When a Mg<sub>3</sub>IrO<sub>6</sub>(11-20) slab (space group R-3) (outermost layer O, subsurface 2 Mg, from the bulk band edges) is calculated with HSE06, the surface electron affinity is 4.97 eV.
When the (001) surface of Ag2CdSnSe4 (space group I-42m) (ending in half a plane of Ag over 2 Se, from the bulk band edges) is calculated with HSE06, the surface electron affinity is 4.79 eV.
We ran HSE06 on a C<sub>4</sub>H<sub>14</sub>MnN<sub>8</sub>O<sub>6</sub>(121) slab (space group P-1) (outermost layer H, subsurface H, O, H and CHNO<sub>2</sub>, from the bulk band edges) and found that its surface electron affinity is 3.40 eV.
We ran HSE06 on a DyFeO<sub>3</sub>(001) slab (space group Pnma) (outermost layer 2 O, subsurface O, from the bulk band edges) (remark: 4f levels left out) and found that its surface electron affinity is 2.91 eV.
When a Sr<sub>3</sub>PdIrO<sub>6</sub>(010) slab (space group C2/c) (outermost layer Sr<sub>2</sub>O<sub>2</sub>, subsurface Sr, from the bulk band edges) is calculated with r²SCAN, the surface electron affinity is 2.28 eV.
We ran HSE06 on a Rb<sub>2</sub>PtS<sub>2</sub>(010) slab (space group Immm) (outermost layer S, subsurface Rb<sub>2</sub>Pt, from the bulk band edges) and found that its surface electron affinity is 2.72 eV.
When a tetragonal Ba<sub>2</sub>YCu<sub>3</sub>O<sub>6</sub>(103) slab (space group P4/mmm) (outermost layer O, subsurface O and O, from the bulk band edges) is calculated with r²SCAN, the surface electron affinity is 4.22 eV.
When the (110) surface of V2AuS4 (space group Imm2) (12.3 Å film) is calculated with r²SCAN+SOC, the surface electron affinity is 4.82 eV.
When a Na<sub>2</sub>Nb<sub>2</sub>(P<sub>2</sub>O<sub>7</sub>)<sub>3</sub>(11-20) slab (space group P6<sub>3</sub>/m) (outermost layer 4 O, subsurface 2 O (out of P<sub>2</sub>O<sub>2</sub>), half a plane of O, 2 P (out of P<sub>2</sub>O<sub>2</sub>) and P<sub>4</sub>O, from the bulk band edges) is calculated with r²SCAN, the surface electron affinity is 7.25 eV.
We ran HSE06 on a BaMn(CO<sub>3</sub>)<sub>2</sub>(10-14) slab (space group R-3) (outermost layer O, subsurface O and O, from the bulk band edges) and found that its surface electron affinity is 0.79 eV.
We ran HSE06 on a Ba<sub>4</sub>Si<sub>2</sub>Te<sub>5</sub>Se<sub>3</sub>(100) slab (space group P1) (outermost layer Te (out of TeSe), subsurface Ba<sub>2</sub>SiTe<sub>2</sub>, from the bulk band edges) and found that its surface electron affinity is 3.54 eV.
When a CoAl<sub>4</sub>B<sub>2</sub>O<sub>10</sub>(001) slab (space group P2<sub>1</sub>/c) (outermost layer O, subsurface O and Al, from the bulk band edges) is calculated with r²SCAN+U, the surface electron affinity is 4.20 eV.